First-principles data

formula & space group & functional & result \\
\hline
La11Ni4In9 & Cmmm, #65 & r2SCAN & 44 component of the elastic stiffness tensor in Voigt notation 33.7 GPa; 55 component of the elastic stiffness tensor in Voigt notation 37.8 GPa; 66 component of the elastic stiffness tensor in Voigt notation 23.1 GPa \\
Ba3Pt8Zn & R3m, #160 & r2SCAN & 450 nm reflectance 49 %; 550 nm reflectance 57 %; 633 nm reflectance 57 %; 650 nm reflectance 57 % \\